tetragonal Ca₂Ir₅SnSi₂ (P4/mbm); r2SCAN; nearest neighbours (Ir–Si) 2.40 Å; nearest neighbours (Ca–Si) 2.79 Å; nearest neighbours (Ir–Sn) 2.82 Å